Simulation summary

When a Zn3TeS2(010) slab (Cc, #9) is calculated with r²SCAN, the E_vac − E_VBM is 5.86 eV.
When the (0001) surface of B6P (R-3m) (ending in 3 B over P, 3 B and 3 B, from the bulk band edges) is calculated with r²SCAN, the E_vac − E_VBM is 6.61 eV.
When the (10-14) surface of TlTmSe2 (R-3m) (ending in Se over TlTm, from the bulk band edges) is calculated with r2SCAN+rVV10 (remark: 4f levels left out), the E_vac − E_VBM is 4.19 eV.
When SnZnCu2S4 (I-4) is measured, the surface ionisation energy is 5.28 eV (single crystal, XPS). We ran r²SCAN on a kesterite SnZnCu2S4(110) slab (outermost layer S, subsurface CuZn, from the bulk band edges) and found that its E_vac − E_VBM is 5.68 eV.